Simulation summary

DFT (PBEsol) predicts that NaAg3ZrSe3S (space group R3m) has a cell volume V (hexagonal axes, Z = 3) of 703.0 Å³.
WC gives Na2LiPSe4 (space group I-4) a volume of the conventional unit cell of 389.2 Å³, a number of atoms in the cell of 16 and a volume per atom of 24.33 Å³.